Crystal  Space group  Case  Method  Remark  Result
tetragonal Sc3Ru2Ga  P4/mmm  -  DFT-r2SCAN  -  electronic density of states at the Fermi level N(E_F) 0.48 per eV per atom
LaBiO4  C2/c  at 300 K  DFT-r2SCAN  -  median mean free path Λ of thermal energy carriers 29 nm; median velocity of the phonons responsible for heat conduction 2.4 km s⁻¹; median relaxation time of heat-carrying phonons 10 ps
Si0.56Al0.24B0.2O0.729N0.701 glass  -  -  DFT-r2SCAN  a learned potential made the glass  ε_s 6.382
monoclinic CaAuGa (110)  C2/m  7.8 Å thick film  LDA (VWN)  -  electronic density of states near the Fermi level (within about 0.2 eV) 0.709 states/eV per atom
FeTa3S6  P6322  -  DFT-r2SCAN  -  plasma frequency 2.26 eV; root-mean-square Fermi velocity 3.33 ×10⁵ m/s; product of electrical resistivity ρ and carrier mean free path λ 33.5 ×10⁻¹⁶ Ω m²; plasma frequency along the direction where it is lowest 0.96 eV; largest principal value of ω_p 2.69 eV; ρλ product along the best axis 23.9 ×10⁻¹⁶ Ω m²
monoclinic C15H10CdO6  P2/c  C-site vacancy (VC), Wyckoff 4g, x = 0.24, y = 0.37, z = 0.13, equilibrium with the decomposition phases  r²SCAN+rVV10 with HSE06 band edges  -  midgap formation energy 0.71 eV
tetragonal LaNiRhGa2  P4/nmm  -  DFT-r2SCAN  -  worst-axis resistivity scaling figure of merit ρ_0 × λ 27.8 ×10⁻¹⁶ Ω m²
Hf3Ti3Fe4Ni2  I4/mmm  -  r²SCAN+rVV10  -  formation energy from the elements -0.20 eV per atom
monoclinic C8H8I2  P21/c  -  r²SCAN+rVV10  -  m_e* (DOS) 1.3 m_0; N_c at 300 K 3.7e+19 cm⁻³; CB1–CB2 separation 0.26 eV; hole effective mass 4.7 m_0; m_dh* 8.5 m_0; effective density of states at the valence band edge at 300 K 6.2e+20 cm⁻³
Sr2SnO4  P42/ncm  electrons  HSE06 + spin-orbit coupling  -  Seebeck coefficient (1e+18 cm⁻³ doping, 300 K) -371 uV/K; Seebeck coefficient (1e+19 cm⁻³ doping, 300 K) -184 uV/K; Seebeck coefficient (1e+20 cm⁻³ doping, 300 K) -55 uV/K
scheelite gadolinium vanadate (101)  -  Gd termination above O  DFT-r2SCAN  -  magnetic moment within the atomic spheres of the uppermost Gd atoms 6.81 Bohr magnetons
rhombohedral Bi3InO6  R-3  -  DFT-r2SCAN  -  B_0 69 GPa
tetragonal BaZnSn3  I4mm  -  DFT-r2SCAN  -  shear modulus 17 GPa; elastic modulus 45 GPa
tetragonal K8SrTe6  I-42m  -  r²SCAN+rVV10  -  volume 37.3 Å³ per atom
Au4Sb2Te3  C2/m  -  r²SCAN+rVV10  -  C_abs/V of a small sphere in water (400–700 nm) 9.7 μm²/μm³; C_abs/V of a small sphere in water (700–1350 nm) 2.0 μm²/μm³
orthorhombic ordered CoSb0.75As0.25  Pmm2  -  DFT-r2SCAN  -  average QTAIM atomic volume of Co 12.1 Å3; average QTAIM atomic volume of Sb 20.3 Å3; average QTAIM atomic volume of As 18.3 Å3
tetragonal ordered Mg0.8Zn0.2Ag (110)  P4/mmm  9.2 Å thick film  OFR2  -  work function φ 4.11 eV
RbIrTaO6  Imm2  -  DFT-r2SCAN  -  net magnetic moment μ 0.00 Bohr magnetons per atom
monoclinic Li2NiMn2TiO8  C2/m  -  r²SCAN+U  -  hole effective mass at 18° from the c* axis 1.2 m_0; b-axis hole mass m_h,b 3.1 m_0
monoclinic NaPH2Se2  C2/m  -  r²SCAN+rVV10  -  m_dh* 2.1 m_0; effective density of states at the valence band edge at 300 K 7.8e+19 cm⁻³; VB1–VB2 splitting 0.17 eV
tetragonal NbFe2Rh3  P-4m2  -  DFT-r2SCAN  the magnetic order is undecided  maximum on-site magnetic moment 3.02 Bohr magnetons; magnetization 0.83 T; absolute value of the spin polarization at E_F 20 %; lowest energy among non-FM spin configurations, referenced to FM 0.0 meV per magnetic atom
orthorhombic DyNi2In  Pmma  -  r²SCAN+rVV10  -  B_0 105 GPa
trigonal La3Ir2  P-3m1  -  DFT-r2SCAN  -  average interband contribution to Im(ε) in the 800–2500 nm range 27
cubic zinc hexafluorozirconate  -  mobile electrons  HSE06 + spin-orbit coupling  The electrons are so heavy that they may hop rather than move in bands, which the calculation assumes  peak thermoelectric power factor per relaxation time at 300 K 7.0 ×10¹⁰ W/(m K² s); peak thermoelectric power factor per relaxation time at 600 K 5.7 ×10¹⁰ W/(m K² s); peak thermoelectric power factor per relaxation time at 900 K 5.1 ×10¹⁰ W/(m K² s)